Calculated properties

With r²SCAN+U, we obtain for the Sr 3d5/2 core level of V4SrO9 (P4/n) a BE relative to the VBM of 132.67 eV.

With r²SCAN+D3(BJ), we obtain for Ti substituting for Sr in SrHfO3 (Pnma) (1 in 8) a total spin magnetic moment of the cell of 2 Bohr magnetons and a largest atomic spin magnetic moment of 1.492 Bohr magnetons.

With DD-r²SCANH with spin-orbit coupling, we obtain for IrBiS (P2_13) an Eg^dir − Eg (DD-r2SCANH) of 0.36 eV.

Calculations on Ti3V2Si3 (P63/mcm) with r²SCAN yield a ρλ figure of merit along the worst transport axis of 50.4 ×10⁻¹⁶ Ω m².

With r²SCAN, we obtain for K2GeO6H6 (R-3) an electron density-of-states effective mass of 0.44 mₑ, a NC (300 K) of 7.3e+18 per cm³, an energy difference between the first and second conduction bands of 3.26 eV, a hole mass of 9.8 mₑ, a hole DOS mass mdh of 21 mₑ and an effective valence band density of states (300 K) of 2.3e+21 per cm³.

Calculations on GaAgSr (P6_3/mmc) with r²SCAN yield a 400–700 nm absorption cross section per volume of a sphere in water in the small-particle limit of 51 μm²/μm³ and a 700–1350 nm absorption cross section per volume of a sphere in water in the small-particle limit of 7.4 μm²/μm³.

Calculations on CdMg4S5 (P3m1) with r²SCAN yield an elastic shear modulus of 19.9 GPa, a Young's modulus E of 53.7 GPa, a Poisson's coefficient ν of 0.35, a D_calc of 2.65 g/cm3, a bulk modulus under hydrostatic loading of 59.7 GPa and a universal anisotropic index of 0.05.

Calculations on Ni2MnMg2 (Immm) with r²SCAN yield a Mg-site Vzz of -1.36 ×10²¹ V/m², a (Vxx − Vyy)/Vzz at the Mg site of 0.22, an unsigned quadrupole coupling constant (QCC) of Mg of 6.54 MHz, a highest ν_NQR(Mg) of 1.94 MHz, a Mn-site Vzz of 7.28 ×10²¹ V/m² and a (Vxx − Vyy)/Vzz at the Mn site of 0.68.

Calculations on Ru2FeV (Fm-3m) with r²SCAN yield a 400–700 nm absorption cross section per volume of a sphere in water in the small-particle limit of 6.5 μm²/μm³ and a 700–1350 nm absorption cross section per volume of a sphere in water in the small-particle limit of 2.4 μm²/μm³.

Calculations on MoScMgO4 (Imma) (at 300 K) with r²SCAN+U yield a lattice thermal conductivity κL in the a direction of 31 W/(m·K), a b-axis lattice thermal conductivity of 30 W/(m·K) and a κL along c of 32 W/(m·K).

With r²SCAN, we obtain for RhCa3 (P6_3/m) an elastic tensor component C11 of 34.1 GPa, an elastic tensor component C12 of 15.8 GPa, an elastic tensor component C13 of 27.6 GPa, an elastic tensor component C33 of 55.1 GPa and an elastic tensor component C44 of 26.1 GPa.

With HSE06+D3(BJ), we obtain for Pb4H6Cl10Si4 (P-1) a CBM effective mass of 0.91 mₑ.